Computed values

r²SCAN gives monoclinic Zn₁₁RhY (#12) an atomic volume of 15.2 Å^3/atom.

r²SCAN+SOC gives a (001)-oriented surface of tetragonal Pd₄SrSi₂ (#136) (film 9.4 angstroms in thickness) (remark: doubtful: it includes the strain energy of another functional's geometry) a surface energy σ of 1.42 J m⁻².

r²SCAN+rVV10 gives a neutral barium vacancy in orthorhombic Ag₂BaTe₂ (#62) (in the barium-rich limit) a ΔEf without atomic relaxation of 5.27 eV and a change in net magnetic moment of 0.0 μB.

AM05 predicts that tetragonal HgLiRbTe₂ (#119) has a K0 of 22 GPa.